Computed values

Q: What does r2SCAN-L give for AgSnBi₂Te₄ (P2/m, No. 10)?
A: The formation energy is -0.15 eV per atom.

Task: estimate the r2SCAN meta-GGA result for BaCa₂(AsO₄)₂ (R3̄, No. 148).
Answer: formation energy -2.49 eV per atom

Task: estimate the GGA-PBEsol result for Sn₂BiSbSe₂S₃ (Cm, No. 8).
Answer: formation energy -0.34 eV per atom

Task: estimate the r2SCAN+U result for BaCo2Si2O7 (C2/c).
Answer: formation energy -2.61 eV per atom

Q: What does r2SCAN meta-GGA give for Li7O2Cl3 (I4/mmm)?
A: The formation energy is -2.01 eV per atom.

Task: estimate the r2SCAN meta-GGA result for Mg₂Pd₄Zn₃ (C2/m, No. 12).
Answer: formation energy -0.58 eV per atom

Task: estimate the r2SCAN meta-GGA result for Ti27CuP16 (Cm).
Answer: formation energy -1.20 eV per atom

Q: What does GGA-PBE give for cubic UN?
A: The formation energy is -1.28 eV per atom.
Experiment gives UN (Fm-3m) a formation enthalpy of -290.8 kJ/mol (298 K).

Task: estimate the r2SCAN+rVV10 result for Fr₂PtP₂ (Cmcm, No. 63).
Answer: formation energy -0.63 eV per atom

Q: What does r2SCAN meta-GGA give for Zr₃Ni₂IrZn₃ (P6̄2m, No. 189)?
A: The formation energy is -0.50 eV per atom.

Task: estimate the r2SCAN+rVV10 result for Ca2YbSe3 (P-3m1).
Answer: formation energy -2.32 eV per atom

Task: estimate the r2SCAN meta-GGA result for BaSrAgGe (F4̄3m, No. 216).
Answer: formation energy -0.42 eV per atom